First-principles data

1. Cu2HgGeSeS3 in Cm: DFT (r2SCAN) electron density of states mass 0.077 m_e, effective density of conduction states at 300 K 5.4e+17 per cm³, distance to the next conduction band 1.98 eV, hole mass 0.83 m_e, hole density of states mass 1.6 m_e, effective density of valence states at 300 K 5e+19 per cm³
2. Ba1 O3 Sn2 in Imma: DFT (r2SCAN) electron density of states mass 0.81 m_e, effective density of conduction states at 300 K 1.8e+19 per cm³, distance to the next conduction band 0.61 eV, hole mass 0.46 m_e, hole density of states mass 0.84 m_e, effective density of valence states at 300 K 1.9e+19 per cm³
3. Cu1 Ga5 Te8 in P-42m: r2SCAN+rVV10 electron density of states mass 0.37 m_e, effective density of conduction states at 300 K 5.7e+18 per cm³, distance to the next conduction band 0.00 eV, hole mass 0.62 m_e, hole density of states mass 2.7 m_e, effective density of valence states at 300 K 1.1e+20 per cm³
4. C18H20N6O10 in C2: r2SCAN+rVV10 electron density of states mass 6.7 m_e, effective density of conduction states at 300 K 4.4e+20 per cm³, distance to the next conduction band 0.01 eV, hole mass 2.5 m_e, hole density of states mass 3.4 m_e, effective density of valence states at 300 K 1.6e+20 per cm³
5. B1 Cs1 O8 P2 Zn1 in P-1: DFT (r2SCAN) electron density of states mass 0.56 m_e, effective density of conduction states at 300 K 1e+19 per cm³, distance to the next conduction band 1.80 eV, hole mass 16 m_e, hole density of states mass 17 m_e, effective density of valence states at 300 K 1.7e+21 per cm³
6. Br2 Yb1 in Pnnm: r2SCAN+rVV10 electron density of states mass 0.55 m_e, effective density of conduction states at 300 K 1e+19 per cm³, distance to the next conduction band 0.00 eV, hole mass 48 m_e, hole density of states mass 38 m_e, effective density of valence states at 300 K 5.8e+21 per cm³
7. Ba1 Br5 Cs1 Li2 in P4/mmm: r2SCAN+rVV10 electron density of states mass 0.79 m_e, effective density of conduction states at 300 K 1.8e+19 per cm³, distance to the next conduction band 0.51 eV, hole mass 1.7 m_e, hole density of states mass 5.3 m_e, effective density of valence states at 300 K 3.1e+20 per cm³
8. Ba2YF7 in Pnma: DFT (r2SCAN) electron density of states mass 0.59 m_e, effective density of conduction states at 300 K 1.1e+19 per cm³, distance to the next conduction band 0.84 eV, hole mass 7.2 m_e, hole density of states mass 15 m_e, effective density of valence states at 300 K 1.5e+21 per cm³
9. SrMg2VF8 in Cmmm: r2SCAN+U electron density of states mass 0.35 m_e, effective density of conduction states at 300 K 5.1e+18 per cm³, distance to the next conduction band of its spin 1.05 eV, distance to the conduction bottom of the other spin 0.17 eV, hole density of states mass 31 m_e, effective density of valence states at 300 K 4.4e+21 per cm³
10. Cd1 P1 Sb1 Sr2 in Cmc2_1: r2SCAN+rVV10 electron density of states mass 0.18 m_e, effective density of conduction states at 300 K 1.9e+18 per cm³, distance to the next conduction band 0.54 eV, hole mass 0.47 m_e, hole density of states mass 0.73 m_e, effective density of valence states at 300 K 1.6e+19 per cm³
11. Cr1 N3 Ra2 in P-1: DFT (r2SCAN) electron density of states mass 2.0 m_e, effective density of conduction states at 300 K 7e+19 per cm³, distance to the next conduction band 0.43 eV, hole mass 6.3 m_e, hole density of states mass 9.0 m_e, effective density of valence states at 300 K 6.8e+20 per cm³
12. Ge1 Ir1 Mg1 O6 in P-31c: DFT (r2SCAN) electron density of states mass 2.3 m_e, effective density of conduction states at 300 K 8.6e+19 per cm³, distance to the next conduction band of its spin 0.00 eV, hole mass 3.1 m_e, hole density of states mass 5.0 m_e, effective density of valence states at 300 K 2.8e+20 per cm³
13. C15H13ClN2S in P-1: r2SCAN+rVV10 electron density of states mass 3.5 m_e, effective density of conduction states at 300 K 1.7e+20 per cm³, distance to the next conduction band 0.10 eV, hole mass 7.7 m_e, hole density of states mass 8.4 m_e, effective density of valence states at 300 K 6.1e+20 per cm³
14. K3ReS4 in Cmc21: r2SCAN+rVV10 electron density of states mass 2.5 m_e, effective density of conduction states at 300 K 1e+20 per cm³, distance to the next conduction band of its spin 0.07 eV, hole mass 5.1 m_e, hole density of states mass 9.7 m_e, effective density of valence states at 300 K 7.6e+20 per cm³
15. Mo1 O6 Ti1 V1 in P4_2nm: r2SCAN+U electron density of states mass 5.2 m_e, effective density of conduction states at 300 K 3e+20 per cm³, distance to the next conduction band of its spin 0.08 eV, hole mass 2.3 m_e, hole density of states mass 4.7 m_e, effective density of valence states at 300 K 2.5e+20 per cm³
16. K1 Pa1 S3 in R-3: r2SCAN+rVV10 electron density of states mass 15 m_e, effective density of conduction states at 300 K 1.4e+21 per cm³, distance to the next conduction band 0.00 eV, hole mass 2.1 m_e, hole density of states mass 2.4 m_e, effective density of valence states at 300 K 9.6e+19 per cm³